Simulation summary

r²SCAN+U+rVV10 gives Cu2CoF8 (P-1) an elastic stiffness C45 of 9.2 GPa, an elastic stiffness C46 of 5.8 GPa and an elastic stiffness C56 of 21.0 GPa. DFT (r2SCAN) gives Ho₂Al₃Si₂ (C2/m) an elastic stiffness C44 of 94.7 GPa, an elastic stiffness C55 of 71.8 GPa, an elastic stiffness C66 of 72.1 GPa, an elastic stiffness C15 of 4.9 GPa, an elastic stiffness C25 of 3.6 GPa and an elastic stiffness C35 of 3.4 GPa. r²SCAN+rVV10 predicts that AgSbSe3 (C2/m) has an elastic stiffness C46 of -8.3 GPa. DFT (r2SCAN) predicts that YMgZn₁₇ (R3m) has an elastic stiffness C11 of 152 GPa, an elastic stiffness C12 of 58.3 GPa, an elastic stiffness C13 of 54.5 GPa, an elastic stiffness C33 of 141 GPa, an elastic stiffness C44 of 45.7 GPa and an elastic stiffness C14 of 2.2 GPa. r²SCAN+rVV10 gives C₈H₁₆FeN₄Na₂O₄S₂ (P2₁/c) an elastic stiffness C11 of 37.2 GPa, an elastic stiffness C12 of 17.3 GPa, an elastic stiffness C13 of 13.2 GPa, an elastic stiffness C22 of 57.3 GPa, an elastic stiffness C23 of 15.5 GPa and an elastic stiffness C33 of 41.0 GPa. r²SCAN+rVV10 gives C₂₀H₂₀N₆NiO₁₀ (P1̄) an elastic stiffness C45 of -6.8 GPa, an elastic stiffness C46 of 2.6 GPa and an elastic stiffness C56 of -4.9 GPa. DFT (r2SCAN) gives ZrNiRhCu (Pmmm) an elastic stiffness C11 of 274 GPa, an elastic stiffness C12 of 154 GPa, an elastic stiffness C13 of 147 GPa, an elastic stiffness C22 of 276 GPa, an elastic stiffness C23 of 136 GPa and an elastic stiffness C33 of 252 GPa. r²SCAN+U gives Sr₆Co₄O₁₃ (C2/m) an elastic stiffness C11 of 231 GPa, an elastic stiffness C12 of 76.7 GPa, an elastic stiffness C13 of 74.2 GPa, an elastic stiffness C22 of 214 GPa, an elastic stiffness C23 of 54.3 GPa and an elastic stiffness C33 of 220 GPa. r²SCAN+rVV10 gives AgCu₂Cl₆ (P1̄) an elastic stiffness C24 of 0.0 GPa, an elastic stiffness C25 of -3.2 GPa, an elastic stiffness C26 of 1.3 GPa, an elastic stiffness C34 of 5.9 GPa, an elastic stiffness C35 of 3.3 GPa and an elastic stiffness C36 of -1.9 GPa. DFT (r2SCAN) predicts that Wadsley–Roth Nb₁₂WO₃₃ has an elastic stiffness C44 of 51.7 GPa, an elastic stiffness C55 of 83.7 GPa, an elastic stiffness C66 of 47.5 GPa, an elastic stiffness C15 of -45.3 GPa, an elastic stiffness C25 of -5.4 GPa and an elastic stiffness C35 of 49.2 GPa. r²SCAN+U and HSE06 gives AlCrMoO6 (P42nm) an elastic stiffness C11 of 309 GPa, an elastic stiffness C12 of 209 GPa, an elastic stiffness C13 of 140 GPa, an elastic stiffness C33 of 477 GPa, an elastic stiffness C44 of 126 GPa and an elastic stiffness C66 of 227 GPa. DFT (r2SCAN) gives gallium monoxide (GaO) (Immm) an elastic stiffness C44 of 54.9 GPa, an elastic stiffness C55 of 38.3 GPa and an elastic stiffness C66 of 128 GPa.